Simulation summary

* orthorhombic ordered BaSe0.8S0.2 (No. 71), S interstitial: r2SCAN+rVV10 with HSE06 band edges (remark: further charges may be stable) ε(2+/0) − Ev 0.19 eV, Ec − ε(2+/0) 2.65 eV, ε(0/2-) − Ev 2.44 eV, Ec − ε(0/2-) 0.40 eV